Computed values

formula, method, remark, Allen-Feldman thermal conductivity (600 K) [W/(m K)]
melt-quenched amorphous Ti0.38Zr0.33Nb0.29O2.15, r2SCAN+rVV10, a learned potential made the glass; this method failed its lab check; its conductivities tend to be low, 1.21